Simulation summary

an amorphous solid of 3.9% Ag, 33.6% Sb, 62.5% Te by atoms by r2SCAN+rVV10 (remark: a learned potential made the glass) -> density 5.89 g/cm³